Computed values

Within a calculation of effective masses (r2SCAN on HSE06's structure, without spin-orbit coupling), rhombohedral NaZn2ScO4 (R3m, No. 160) is found to have a mean hole mass of 2.15 mₑ, a density-of-states mass of the electrons of 0.40 mₑ, an electron mass in the lightest direction of 0.34 mₑ, an electron mass in the heaviest direction of 0.63 mₑ, an electrons' distance to the next band at their edge of 2.35 eV and a density-of-states mass of the holes of 4.67 mₑ.
Within r2SCAN, averaged at 300 K, rhombohedral Tl4V2O7 (R-3m, No. 166) is found to have a mean hole mass of 0.68 mₑ.
Within r2SCAN+rVV10, averaged at 300 K, rhombohedral Ge11Si3 (R3, No. 146) is found to have a mean hole mass of 0.24 mₑ.
orthorhombic Zn2GaO2(BO3) (Pbam, No. 55) was studied in r2SCAN, averaged at 300 K, where its mean hole mass equals 1.64 mₑ.
Within r2SCAN, averaged at 300 K, monoclinic Ca2FeN2 (C2/m, No. 12) is found to have a mean hole mass of 2.26 mₑ.
Within r2SCAN, averaged at 300 K, tetragonal Lu2O2ICl (P4mm, No. 99) is found to have a mean hole mass of 0.70 mₑ.
Within r2SCAN+rVV10, averaged at 300 K, monoclinic InGaO2Cl2 (P2/c, No. 13) is found to have a mean hole mass of 2.07 mₑ.
Within a calculation of effective masses (r2SCAN on HSE06's structure, without spin-orbit coupling), tetragonal LiBeAs (P4/nmm, No. 129) is found to have a mean hole mass of 0.32 mₑ, a density-of-states mass of the electrons of 0.50 mₑ, an electron mass in the lightest direction of 0.23 mₑ, an electron mass in the heaviest direction of 2.51 mₑ, an electrons' distance to the next band at their edge of 1.29 eV and a density-of-states mass of the holes of 1.82 mₑ.
rhombohedral InGeS3 (R-3, No. 148) was studied in r2SCAN+rVV10, averaged at 300 K, where its mean hole mass equals 0.95 mₑ.
monoclinic Pb2HgBr6 (C2/m, No. 12) was studied in r2SCAN, averaged at 300 K, where its mean hole mass equals 1.70 mₑ.
wurtzite GaSb (P63mc) was studied in r2SCAN+rVV10, averaged at 300 K, where its mean hole mass equals 0.40 mₑ. Experimentally, GaSb (F-43m) has a hole mass of 0.06 m_e (smallest effective mass).
Bi4SI2 (C2/m) was studied in r2SCAN+D4, averaged at 300 K, where its mean hole mass equals 0.20 mₑ.